Computed values

We ran HSE06 on Ba3SiO5 (I4/mcm, tetragonal) and found that its unit cell volume (Z = 4) is 599.8 Å³. When BaAsH (R3m, rhombohedral) is calculated with LDA, the volume of the conventional unit cell (hexagonal axes) is 219.0 Å³ and the number of atoms in the cell is 9. We ran PBEsol on In3As2Sb (P3m1, trigonal) and found that its unit-cell volume is 364.0 Å³ and its number of formula units Z is 2. We ran r2SCAN on Ba2SrSc2O6 (I4/mmm) and found that its conventional cell volume is 351.3 Å³ and its number of atoms in the cell is 22. We ran PET-OMAD-S (machine-learned potential) on Pd3Ag2Sb (P2/m) and found that its unit cell volume is 97.15 Å³ and its number of atoms in the cell is 6. We ran PET-OMat-S (machine-learned potential) on ScAu4 (I4/m) and found that its volume of the unit cell is 180.9 Å³, its number of atoms in the cell is 10 and its volume per atom is 18.09 Å³. When Cs3LiAgCuTeS2 (P21/m) is calculated with HSE06+D3, the cell volume V is 492.8 Å³ and the number of formula units Z is 2. When CaIn4Sb2 (C2/m, monoclinic) is calculated with PET-MAD-S 1.6 (machine-learned potential), the cell volume V (14 atoms) is 386.4 Å³ and the volume per atom is 27.60 Å³. When SnS (P6_3/mmc, hexagonal) is calculated with r2SCAN, the cell volume is 99.92 Å³ and the number of formula units Z is 2. We ran HSE06 on Fr2NiH3F (Fmm2) and found that its volume of the conventional unit cell is 690.7 Å³ and its number of formula units Z is 4. We ran PBE+U on BaMn4O8 (I4/m, tetragonal) and found that its unit cell volume is 300.3 Å³, its number of atoms in the cell is 26 and its volume per atom is 11.55 Å³. When Fe3Co2PtNi6 (Pm, monoclinic) is calculated with r2SCAN, the conventional cell volume (Z = 1) is 136.5 Å³. When CaIn2O2 (Cm) is calculated with r2SCAN, the conventional cell volume (Z = 32) is 2683 Å³. We ran r2SCAN on GaBNP (P3m1, trigonal) and found that its unit cell volume (4 atoms) is 47.24 Å³. We ran PBEsol on Ti3Ni (Pm-3n, cubic) and found that its unit-cell volume (8 atoms) is 115.5 Å³. We ran LDA on CsLiZnS2 (I-4m2, tetragonal) and found that its unit-cell volume is 211.7 Å³, its number of formula units Z is 2 and its volume per atom is 21.17 Å³. When ScInN2 (P3m1, trigonal) is calculated with PBE, the conventional cell volume is 61.18 Å³, the number of atoms in the cell is 4 and the volume per atom is 15.30 Å³. When CdAg5 (P4/mmm, tetragonal) is calculated with mBEEF, the volume of the unit cell (Z = 1) is 107.7 Å³. We ran PBEsol on Ir2GeSi (P4/mmm) and found that its conventional cell volume is 55.79 Å³ and its number of atoms in the cell is 4. When SrTiP2O8 (C2/m, monoclinic) is calculated with MACE-MPA-0 (machine-learned potential), the unit cell volume is 325.4 Å³ and the number of atoms in the cell is 24. We ran MACE-MPA-0 (machine-learned potential) on ScCr2Te4 (C2/m) and found that its unit cell volume is 373.3 Å³ and its number of atoms in the cell is 14. When C (R-3m, rhombohedral) is calculated with vdW-DF-cx, the unit cell volume (hexagonal axes, 12 atoms) is 105.7 Å³. When Na5Ag2F8 (Cmmm, orthorhombic) is calculated with r2SCAN, the unit cell volume (30 atoms) is 405.3 Å³. When TbCuAl (P-62m, hexagonal) is calculated with r2SCAN, the cell volume (9 atoms) is 171.1 Å³.